Simulation summary

cubic Cu3VSe4 (copper vanadium selenide) [P-43m], (111) face, top layer V, then 3 Se, from the bulk band edges by hybrid DFT (HSE06) → surface ionization energy 4.47 eV
cubic Mn3InC (manganese indium carbide) [Pm-3m] by PBEsol+DMFT → largest lasting moment of a d shell in the paramagnet 2.775 μB, largest instantaneous moment of a d shell 3.143 μB
tetragonal intermetallic Lu3ScZn2In2 [I4mm] by hybrid DFT (HSE06) → bulk modulus 68 GPa
monoclinic CdHfNbC (cadmium hafnium niobium carbide) [P2/m] by DFT-PBEsol → volume 16.1 Å³ per atom